Simulation summary

Calculations on the N_Ge–P_Ge pair in diamond-cubic germanium with HSE06 yield a total magnetic moment in charge state 0 of 0 μB.

With HSE06, we obtain for the C_Si–V_Si pair in alpha-quartz silica (P3₂21, No. 154) (remark: C_Si–v_Si(-2) has rearranged away from the named sites; the host may rearrange around C_Si–v_Si(-2); C_Si–v_Si(-2) may not be converged; C_Si–v_Si can rearrange into a lower defect) a total magnetic moment in charge state -2 of 0 μB.

Calculations on the Mn_Ga–Nᵢ pair in wurtzite gallium nitride (P6₃mc, No. 186) with HSE06 yield a total magnetic moment in charge state +2 of 1 μB, a total magnetic moment in charge state +1 of 2 μB, a total magnetic moment in charge state 0 of 3 μB and a total magnetic moment in charge state -1 of 4 μB.

With HSE06, we obtain for Hf on In's site next to Mg on Zn's site in InGaZnO4 (P2/m) (an ordered alloy) a total magnetic moment in charge state +1 of 0 μB.

With HSE06, we obtain for Ga on Si's site next to Ga on Si's site in zinc-blende SiGe (F-43m) (an ordered alloy) a total magnetic moment in charge state 0 of 0 μB, a total magnetic moment in charge state -1 of 1 μB and a total magnetic moment in charge state -2 of 0 μB.

Calculations on the Si_Al–Si_Al pair in alpha-alumina with HSE06 yield a total magnetic moment in charge state +2 of 0 μB and a total magnetic moment in charge state -2 of 0 μB.

With HSE06, we obtain for the Al_Ti–Mg_Ti pair in rutile titanium dioxide (remark: sensitive to the host's soft mode) a total magnetic moment in charge state 0 of 1 μB and a total magnetic moment in charge state -3 of 0 μB.

With HSE06, we obtain for Al on Si's site next to As on Si's site in diamond cubic Si (Fd-3m) a total magnetic moment in charge state 0 of 0 μB.

With HSE06, we obtain for Ti_Hf in HZO (Pc, No. 7) (an ordered alloy) (remark: the host may rearrange around Ti_Hf(+2)) a total magnetic moment in charge state +2 of 2 μB.

With HSE06, we obtain for the Y_Ca–Fᵢ pair in fluorite calcium fluoride (remark: the host may rearrange around Y_Ca–F_i(-1)) a total magnetic moment in charge state -1 of 1 μB.

With HSE06, we obtain for Mo_Ga in monoclinic gallium oxide a total magnetic moment in charge state +3 of 0 μB, a total magnetic moment in charge state +2 of 1 μB, a total magnetic moment in charge state +1 of 2 μB and a total magnetic moment in charge state 0 of 3 μB.

Calculations on the N_O–Si_La pair in A-lanthanum oxide with HSE06 yield a total magnetic moment in charge state +3 of 1 μB, a total magnetic moment in charge state +2 of 0 μB, a total magnetic moment in charge state 0 of 0 μB and a total magnetic moment in charge state -2 of 0 μB.

Calculations on the Ca_Zr–Sc_Zr pair in monoclinic zirconia with HSE06 (remark: the host may rearrange around Ca_Zr–Sc_Zr(-1)) yield a total magnetic moment in charge state -1 of 0 μB.

With HSE06, we obtain for V_Ga in zinc-blende gallium phosphide (remark: v_Ga can rearrange into a lower defect) a total magnetic moment in charge state -1 of 2 μB, a total magnetic moment in charge state -2 of 1 μB and a total magnetic moment in charge state -3 of 0 μB.

With HSE06, we obtain for the F_O–V_Hf pair in monoclinic hafnium oxide (P2₁/c, No. 14) (remark: the host may rearrange around F_O–v_Hf(+2); a lower state of F_O–v_Hf(+2) may be missing) a total magnetic moment in charge state +2 of 3 μB.

With HSE06, we obtain for Ga on Si's site next to Ge on Si's site in 4H-SiC (P63mc) a total magnetic moment in charge state 0 of 1 μB and a total magnetic moment in charge state -1 of 0 μB.

Calculations on the Hf_In–Mo_In pair in bixbyite indium oxide with HSE06 yield a total magnetic moment in charge state +3 of 1 μB and a total magnetic moment in charge state +2 of 2 μB.

With HSE06, we obtain for the Be_Al–Li_Al pair in w-aluminum nitride (remark: another spin is within 0.1 eV) a total magnetic moment in charge state +1 of 2 μB and a total magnetic moment in charge state 0 of 3 μB.

With HSE06, we obtain for the V_O–Hᵢ pair in alpha-quartz germanium dioxide (P3₁21, No. 152) a total magnetic moment in charge state +1 of 0 μB and a total magnetic moment in charge state -1 of 0 μB.

Calculations on Ga on Mg's site in MgO (Fm-3m) with HSE06 yield a total magnetic moment in charge state +1 of 0 μB and a total magnetic moment in charge state -1 of 0 μB.

Calculations on the Mg_Al–Sr_La pair in rhombohedral lanthanum aluminate (R-3c, No. 167) with HSE06 (remark: the host may rearrange around Mg_Al–Sr_La(+1); a level of Mg_Al–Sr_La may be missing) yield a total magnetic moment in charge state +1 of 1 μB.

With HSE06, we obtain for the Al_Si–B_Si pair in β-silicon nitride (P6₃/m, No. 176) a total magnetic moment in charge state 0 of 0 μB, a total magnetic moment in charge state -1 of 1 μB and a total magnetic moment in charge state -2 of 0 μB.

Calculations on V_Sn in tetragonal rutile tin dioxide with HSE06 (remark: v_Sn(0) can rearrange into a lower defect; the host may rearrange around v_Sn(0); v_Sn can rearrange into a lower defect; another spin is within 0.1 eV) yield a total magnetic moment in charge state 0 of 0 μB.

Calculations on the Be_Al–C_As pair in zinc-blende aluminum arsenide with HSE06 yield a total magnetic moment in charge state -1 of 1 μB and a total magnetic moment in charge state -2 of 0 μB.

Calculations on the Ti_Hf–V_Si pair in hafnium silicate (I4₁/amd, No. 141) with HSE06 (remark: the host may rearrange around Ti_Hf–v_Si(-5); Ti_Hf–v_Si(-5) may not be converged; Ti_Hf–v_Si can rearrange into a lower defect) yield a total magnetic moment in charge state -5 of 1 μB.

Calculations on the V_Ga–Hᵢ pair in zinc-blende gallium arsenide (F-43m, No. 216) with HSE06 (remark: v_Ga–H_i can rearrange into a lower defect; another spin is within 0.1 eV) yield a total magnetic moment in charge state 0 of 2 μB.

Calculations on F_O in tetragonal strontium titanate (I4/mcm, No. 140) with HSE06 (remark: sensitive to the host's soft mode; the perfect host can distort, which the reference lacks) yield a total magnetic moment in charge state +1 of 0 μB.

With HSE06, we obtain for B on Be's site next to a vacancy of O in wurtzite BeO (P63mc) (remark: B_Be–v_O(-3) can rearrange into a lower defect; B_Be–v_O can rearrange into a lower defect) a total magnetic moment in charge state -3 of 0 μB.

Calculations on C_B in boron nitride (F-43m, No. 216) with HSE06 yield a total magnetic moment in charge state +1 of 0 μB and a total magnetic moment in charge state -1 of 0 μB.

With HSE06, we obtain for the O_N–V_N pair in sinoite (disilicon dinitride oxide) a total magnetic moment in charge state +2 of 0 μB, a total magnetic moment in charge state 0 of 0 μB, a total magnetic moment in charge state -1 of 1 μB and a total magnetic moment in charge state -2 of 0 μB.

With HSE06, we obtain for F on O's site next to F on O's site in alpha-SnO (P4/nmm) a total magnetic moment in charge state +2 of 0 μB.

With HSE06, we obtain for the Be_In–S_P pair in ZB indium phosphide a total magnetic moment in charge state 0 of 0 μB.